- Cs3Mn2ZnF9 (space group P63/mmc, no. 194): PBE+U total spin moment per formula unit 0.00 μB